DFT results

[PET-OMat-S (machine-learned potential)] CsRbPtCl₄Br₂ (I-4m2): unit cell volume = 594.6 Å³, number of formula units Z = 2
[r2SCAN] Cs₂PbPdF₆ (Fm-3m): unit cell volume (40 atoms) = 777.6 Å³
[r2SCAN] MgCd3STe3 (R3m): unit cell volume (hexagonal axes) = 773.9 Å³, number of formula units Z = 3
[PBEsol] FeCo₂Ni (P4/mmm): unit cell volume = 42.30 Å³, number of formula units Z = 1, volume per atom = 10.58 Å³